DFT results

compound & space group & functional & result \\
\hline
TaNb$_{2}$O$_{6}$ & P4$_{2}$/mnm & r2SCAN & shear modulus 106 GPa; Young's modulus 277 GPa; Poisson ratio 0.31; density 7.19 g/cm³; hydrostatic bulk modulus 243 GPa; universal anisotropy index 2.2 \\
BaSnB$_{12}$ & Fm$\bar{3}$m & r2SCAN & shear modulus 109 GPa; Young's modulus 265 GPa; Poisson ratio 0.21; density 4.23 g/cm³; hydrostatic bulk modulus 153 GPa; universal anisotropy index 0.99 \\
Sc$_{4}$Sn$_{2}$N & I4/mmm & r2SCAN & shear modulus 47.2 GPa; Young's modulus 120 GPa; Poisson ratio 0.27; density 5.01 g/cm³; hydrostatic bulk modulus 88.9 GPa; universal anisotropy index 1.0 \\
Sc$_{2}$TaN$_{3}$ & Pnma & r2SCAN & shear modulus 187 GPa; Young's modulus 454 GPa; Poisson ratio 0.21; density 7.95 g/cm³; hydrostatic bulk modulus 263 GPa; universal anisotropy index 0.07 \\
Re2IrB6 & Cmcm & r2SCAN & shear modulus 239 GPa; Young's modulus 581 GPa \\
C$_{28}$H$_{28}$CuN$_{2}$O$_{8}$ & P$\bar{1}$ & r2SCAN+rVV10 & shear modulus 4.4 GPa; Young's modulus 11.6 GPa; Poisson ratio 0.31; density 1.58 g/cm³; hydrostatic bulk modulus 7.8 GPa; universal anisotropy index 7.5 \\
Pd2AuGe4 & R-3m & r2SCAN & shear modulus 18.9 GPa; Young's modulus 53.7 GPa; Poisson ratio 0.42; density 9.14 g/cm³; hydrostatic bulk modulus 110 GPa; universal anisotropy index 1.3 \\
KCuF3 & P4/mbm & r2SCAN & shear modulus 32.1 GPa; Young's modulus 82.3 GPa; Poisson ratio 0.28; density 4.00 g/cm³; hydrostatic bulk modulus 60.6 GPa; universal anisotropy index 0.24 \\
tellurium disulfide & R$\bar{3}$m & r2SCAN+rVV10 & shear modulus 17 GPa; Young's modulus 44 GPa \\
Sc$_{8}$C$_{2}$N$_{3}$ & C2/m & r2SCAN & shear modulus 71 GPa; Young's modulus 181 GPa \\
double perovskite Ca$_{2}$FeSbO$_{6}$ & - & r2SCAN+U & shear modulus 90.5 GPa; Young's modulus 231 GPa; Poisson ratio 0.27; density 5.03 g/cm³; hydrostatic bulk modulus 170 GPa; universal anisotropy index 0.05 \\
MoIr & P$\bar{6}$m2 & r2SCAN & shear modulus 162 GPa; Young's modulus 417 GPa \\
Cu$_{4}$GaTe$_{5}$ & R3m & r2SCAN+rVV10 & shear modulus 11.4 GPa; Young's modulus 32.3 GPa; Poisson ratio 0.41; density 6.28 g/cm³; hydrostatic bulk modulus 61.2 GPa; universal anisotropy index 1.9 \\
V$_{4}$GaC$_{3}$ & P6$_{3}$/mmc & r2SCAN & shear modulus 174 GPa; Young's modulus 420 GPa \\
Y$_{8}$PtGa$_{2}$ & C2/m & r2SCAN & shear modulus 25.9 GPa; Young's modulus 67.6 GPa; Poisson ratio 0.30; density 5.82 g/cm³; hydrostatic bulk modulus 56.8 GPa; universal anisotropy index 1.1 \\
La2ZrSe5 & Pnma & r2SCAN+rVV10 & shear modulus 35.2 GPa; Young's modulus 90.8 GPa; Poisson ratio 0.29; density 6.39 g/cm³; hydrostatic bulk modulus 68.0 GPa; universal anisotropy index 0.66 \\
Hf$_{4}$TiIn$_{3}$ & P4/mmm & r2SCAN & shear modulus 48.3 GPa; Young's modulus 126 GPa; Poisson ratio 0.30; density 10.9 g/cm³; hydrostatic bulk modulus 107 GPa; universal anisotropy index 1.9 \\
SmAsTe & Pnma & r2SCAN+rVV10 & shear modulus 46.7 GPa; Young's modulus 115 GPa; Poisson ratio 0.23; density 7.48 g/cm³; hydrostatic bulk modulus 70.4 GPa; universal anisotropy index 0.28 \\
IrAl$_{3}$ & P6$_{3}$/mmc & r2SCAN & shear modulus 63.2 GPa; Young's modulus 168 GPa; Poisson ratio 0.33; density 7.42 g/cm³; hydrostatic bulk modulus 165 GPa; universal anisotropy index 1.7 \\
Li$_{4}$NpO$_{5}$ & I4/m & r2SCAN & shear modulus 59.0 GPa; Young's modulus 146 GPa; Poisson ratio 0.23; density 5.86 g/cm³; hydrostatic bulk modulus 89.8 GPa; universal anisotropy index 0.54 \\
Na$_{2}$Zn$_{17}$ & R$\bar{3}$m & PBEsol & shear modulus 30 GPa; Young's modulus 78 GPa \\
TiW7 & P4/mmm & r2SCAN & shear modulus 134 GPa; Young's modulus 348 GPa \\
NbRhIr$_{2}$ & P4/mmm & r2SCAN & shear modulus 199 GPa; Young's modulus 494 GPa; Poisson ratio 0.24; density 16.4 g/cm³; hydrostatic bulk modulus 317 GPa; universal anisotropy index 0.27 \\
Zr$_{4}$TiZn$_{3}$ & P4/mmm & r2SCAN & shear modulus 38.2 GPa; Young's modulus 102 GPa; Poisson ratio 0.34; density 6.65 g/cm³; hydrostatic bulk modulus 107 GPa; universal anisotropy index 1.6 \\